First-principles data

When HfZrO4 (P2_1) is calculated with r2SCAN shifted to the HSE06 gap, the refractive index at 589 nm (at 3° from c) is 2.13, the refractive index at 589 nm (along b) is 2.14 and the refractive index at 589 nm (nearly perpendicular to the bc plane) is 2.19.
When NaBC4O8 (Cmcm) is calculated with r2SCAN shifted to the HSE06 gap, the refractive index at 589 nm (along a) is 1.51, the refractive index at 589 nm (along b) is 1.76 and the refractive index at 589 nm (along c) is 1.48.
We ran r2SCAN+rVV10 shifted to the HSE06 gap on InSbSe (Cm) and found that its refractive index at 589 nm (at 5° from c) is 3.20, its refractive index at 589 nm (along b) is 3.49 and its refractive index at 589 nm (nearly perpendicular to the bc plane) is 3.62.
When brannerite-type MgV2O6 is calculated with r2SCAN shifted to the HSE06 gap, the refractive index at 589 nm (nearly perpendicular to the ab plane) is 2.17, the refractive index at 589 nm (along b) is 2.28 and the refractive index at 589 nm (at 6° from a) is 2.45.
When LiHoF4 (I4_1/a) is calculated with r2SCAN shifted to the HSE06 gap, the refractive index at 589 nm (across c) is 1.49 and the refractive index at 589 nm (along c) is 1.50. When it is measured, the refractive index is 1.464 (scheelite, in the basal plane) and the refractive index is 1.498 (single crystal, at 589 nm, along c).
When Y2SiO4(CO3) (P-1) is calculated with r2SCAN shifted to the HSE06 gap, the refractive index at 589 nm (at 17° from c) is 1.73, the refractive index at 589 nm (at 33° from b) is 1.81 and the refractive index at 589 nm (at 43° from a) is 1.82.
We ran r2SCAN+rVV10 shifted to the HSE06 gap on PbN2I2 (C2/m) and found that its refractive index at 589 nm (along c) is 2.22, its refractive index at 589 nm (along b) is 2.32 and its refractive index at 589 nm (perpendicular to the bc plane) is 2.35.
When NaEuCl4 (P2/c) is calculated with r2SCAN+rVV10 shifted to the HSE06 gap, the refractive index at 589 nm (at 29° from c) is 1.98, the refractive index at 589 nm (at 29° from a) is 2.46 and the refractive index at 589 nm (along b) is 2.52.
We ran r2SCAN+rVV10 shifted to the HSE06 gap on InPS4 (C2/m) and found that its refractive index at 589 nm (nearly perpendicular to the ab plane) is 2.44, its refractive index at 589 nm (along b) is 2.64 and its refractive index at 589 nm (at 8° from a) is 2.70. As measured, InPS4 (I-4) has a refractive index of 2.3963 (at 546 nm, in the basal plane).
We ran r2SCAN+rVV10 shifted to the HSE06 gap on Cs3BaPb2Br9 (P-3m1) and found that its refractive index at 589 nm (across c) is 1.93 and its refractive index at 589 nm (along c) is 1.94.
We ran r2SCAN shifted to the HSE06 gap on Na3NdTb2S6 (C2/m) and found that its refractive index at 589 nm (perpendicular to the ab plane) is 2.24, its refractive index at 589 nm (along a) is 2.39 and its refractive index at 589 nm (along b) is 2.39.
We ran r2SCAN shifted to the HSE06 gap on Y2Cu2O2TeS (P4mm) and found that its refractive index at 589 nm (across c) is 2.96 and its refractive index at 589 nm (along c) is 2.80.
When C6H18I4N2Pb (P2_1/c) is calculated with r2SCAN shifted to the HSE06 gap+SOC, the refractive index at 589 nm (perpendicular to the bc plane) is 2.16, the refractive index at 589 nm (along b) is 2.28 and the refractive index at 589 nm (along c) is 2.32.
We ran r2SCAN+rVV10 shifted to the HSE06 gap on CsSr2Br5 (Immm) and found that its refractive index at 589 nm (along a) is 1.78, its refractive index at 589 nm (along b) is 1.80 and its refractive index at 589 nm (along c) is 1.80.
When C16H12Ca3N2O16 (P-1) is calculated with r2SCAN+rVV10 shifted to the HSE06 gap, the refractive index at 589 nm (at 25° from a) is 1.53, the refractive index at 589 nm (at 16° from c) is 1.81 and the refractive index at 589 nm (at 29° from b) is 1.84.
When MgGa2S4 (I-42m) is calculated with r2SCAN shifted to the HSE06 gap, the refractive index at 589 nm (across c) is 2.31 and the refractive index at 589 nm (along c) is 2.29.
When RbFe(SeO3)(SeO4) (R-3m) is calculated with r2SCAN+U shifted to the HSE06 gap, the refractive index at 589 nm (across c) is 1.88 and the refractive index at 589 nm (along c) is 1.75.
We ran r2SCAN+U shifted to the HSE06 gap on MnSbPoO6 (Cc) and found that its refractive index at 589 nm (along c) is 2.34, its refractive index at 589 nm (along a) is 2.39 and its refractive index at 589 nm (along b) is 2.42.
When AgNbS4 (P1) is calculated with r2SCAN shifted to the HSE06 gap, the refractive index at 589 nm (at 41° from b) is 2.96, the refractive index at 589 nm (at 16° from c) is 3.20 and the refractive index at 589 nm (at 12° from a) is 4.20.
We ran r2SCAN+rVV10 shifted to the HSE06 gap on YScI6 (C2) and found that its refractive index at 589 nm (nearly perpendicular to the ab plane) is 2.22, its refractive index at 589 nm (along b) is 2.28 and its refractive index at 589 nm (at 3° from a) is 2.29.
We ran r2SCAN+rVV10 shifted to the HSE06 gap on NO2F (P2_1/c) and found that its refractive index at 589 nm (at 49° from c) is 1.44, its refractive index at 589 nm (along b) is 1.63 and its refractive index at 589 nm (at 35° from a) is 1.68.
When FrIF6 (R-3) is calculated with r2SCAN shifted to the HSE06 gap, the refractive index at 589 nm (across c) is 1.68 and the refractive index at 589 nm (along c) is 1.69.
We ran r2SCAN shifted to the HSE06 gap on BaLu2Si3O10 (P21/m) and found that its refractive index at 589 nm (along b) is 1.74, its refractive index at 589 nm (at 44° from c) is 1.75 and its refractive index at 589 nm (at 27° from a) is 1.76.
We ran r2SCAN+rVV10 shifted to the HSE06 gap on BaSr2PbS4 (Imma) and found that its refractive index at 589 nm (along a) is 2.49, its refractive index at 589 nm (along b) is 2.51 and its refractive index at 589 nm (along c) is 2.49.